r²SCAN run on lanthanum platinum sulfide LaPt3S4 (space group Pm-3n) finished: calculated band gap = 0.00 eV
MACE-MPA-0+D3(BJ) (machine-learned potential) run on scandium indium nitride ScInN2 (space group R3m), +0.8% (0001) biaxial strain finished: volume = 15.2 Å3/atom
r2SCAN+rVV10 run on vanadium antimonate (space group Cc) finished: theoretical density = 5.36 g cm⁻³, decomposition energy (negative if stable) = 42 meV/atom, atomisation energy per atom = 5.29 eV per atom [experimental value: VSbO4 (P42/mnm): density 5980 kg/m³]
r²SCAN run on Sc-Zr compound ScZr (space group Pmmn) finished: thermal pressure coefficient at 300 K (r2SCAN) = 1.49 MPa/K
PBEsol run on TaRuSb (space group F-43m), on the lattice of ZrRuSb finished: softest optical mode frequency at q = 0 (negative if unstable) = 139.4 cm⁻¹
PBEsol+U+V run on bismuth iron aluminum oxide Bi2FeAlO6 (space group R3), element: Fe finished: mean Hubbard parameter U from linear-response calculations = 6.00 eV, average metal–ligand intersite Hubbard V from linear response = 0.94 eV, PBEsol+U+V d-orbital weight at the VBM = 2 %
r2SCAN+rVV10 run on inverse spinel CuFe2O4 (space group Imma) finished: calculated direct band gap = 0.58 eV
r²SCAN run on lutetium uranium nitride Lu7U2N10 (space group R-3m) (remark: the magnetic order is undecided) finished: net magnetic moment μ = 0.13 μB/atom
r2SCAN+U+rVV10 run on cobalt(II,III) oxide (space group C2/m) finished: theoretical density = 5.54 g cm⁻³, decomposition energy (negative if stable) = 237 meV/atom, density of states at the Fermi level = 0.23 per eV per atom [experimental value: Co3O4 (cubic, Fd-3m): density 6.07 g/cm³ (298 K)]
PET-MAD, harmonic, on a structure that the potential relaxed and DFT didn't run on Y-Ag-Zn compound YAg3Zn2 (space group P6/mmm), element: Y finished: lowest zone-center optical phonon frequency (MLIP, imaginary shown as negative) = 15 cm⁻¹, highest Γ-point phonon frequency without LO-TO splitting (machine-learning potential) = 224 cm⁻¹, minimum phonon frequency over cell-doubling q-points with a machine-learned interatomic potential (negative values denote imaginary frequencies) = -33 cm⁻¹, frequency of the most unstable phonon mode with a machine-learned interatomic potential (negative, or 0 if all modes are stable) = -33 cm⁻¹, highest phonon wavenumber calculated with a machine-learning force field = 248 cm⁻¹
PBE run on Tm-Au compound TmAu3 (space group Cmcm) finished: K0 = 110 GPa
GW (G₀W₀@r2SCAN) run on alpha-SnS (space group Pnma) finished: calculated band gap = 1.29 eV [experimental value: band gap 1.09 eV (orthorhombic, 300 K, direct)]